formula & symmetry & method & result \\
\hline
YCuPdO$_4$ & C2/c & DFT-PBE & cell volume (Z = 4) 326.2 Å³ \\
Zr2TiCu & P4/mmm & SOGGA & unit-cell volume 72.05 Å³; number of atoms in the cell 4 \\
simple cubic Ge & - & DFT-PBE & unit cell volume 19.90 Å³; number of atoms in the cell 1; volume per atom 19.90 Å³ \\
CsAlTiO$_4$ & I-4 & r2SCAN+rVV10 & cell volume V 274.1 Å³; number of formula units Z 2 \\
Na2Ta4O11 & R-3c & DFT-PBEsol & unit cell volume (hexagonal axes, 102 atoms) 1226 Å³ \\
Cd$_3$Hg$_2$SSe$_4$ & R3m & hybrid DFT (HSE06) & cell volume V (hexagonal axes, 30 atoms) 853.7 Å³ \\
TaSn$_3$S$_2$Se$_6$ & P3m1 & rev-vdW-DF2 & cell volume 293.5 Å³; number of formula units Z 1 \\
Hf$_3$Rh$_2$PdAl$_3$ & P-62m & MS-B86bl & cell volume V (9 atoms) 152.5 Å³ \\
Pd$_3$Mg & R-3m & PET-MAD-S 1.6 (machine-learned potential) & conventional cell volume (hexagonal axes, Z = 3) 181.9 Å³ \\
Hf$_2$RuNiSi$_2$ & R-3m & PET-OMat-S (machine-learned potential) & unit-cell volume (hexagonal axes, Z = 3) 313.5 Å³ \\
Pd$_3$Fe & I4/mmm & DFT-PBE & unit cell volume 117.4 Å³; number of formula units Z 2 \\
orthorhombic Tb$_2$TiO$_5$ & - & r2SCANh & cell volume (32 atoms) 431.0 Å³ \\